crystal  theory  remark  κ_tot(300 K) [W/m·K]  thermal conductivity (electronic, 300 K) [W/m·K]  lattice thermal conductivity at room temperature [W/m·K]
amorphous Mg7Ga2Zn  r2SCAN  a learned potential made the glass; this method failed its lab check  11.1  10.6  0.50
amorphous zirconium-yttrium (51 at.% Zr and 49 at.% Y)  r2SCAN  a learned potential made the glass; some cells are partly ordered; this method failed its lab check  4.06  3.56  0.50
amorphous Zr5TaN4  r2SCAN  a learned potential made the glass; some cells are partly ordered; this method failed its lab check  3.10  2.54  0.56